At the Ziman's formula (on r²SCAN's electron-phonon coupling, with PBEsol's spin-orbit correction) level, CaPtIn2 in Cmcm shows a rise of the phonon-limited resistivity with temperature at 300 K in r2SCAN, with any correction for spin-orbit coupling of 0.348 % per K.
At the Ziman's formula (on r²SCAN's electron-phonon coupling, with PBEsol's spin-orbit correction) level, Pt3Ag4 in #166 (spin-orbit: if heavy) shows a rise of the phonon-limited resistivity with temperature at 300 K in r2SCAN, with any correction for spin-orbit coupling of 0.349 % per K.
At the Ziman's formula (on r²SCAN's electron-phonon coupling, with PBEsol's spin-orbit correction) level, CsTi4Ge2Si2Te4 in #35 (spin-orbit: if heavy) shows a rise of the phonon-limited resistivity with temperature at 300 K in r2SCAN, with any correction for spin-orbit coupling of 0.390 % per K.
According to Ziman's formula (on r²SCAN's electron-phonon coupling, with PBEsol's spin-orbit correction), KWO3 in Pm-3m (spin-orbit: if heavy) has a rise of the phonon-limited resistivity with temperature at 300 K in r2SCAN, with any correction for spin-orbit coupling of 0.537 % per K.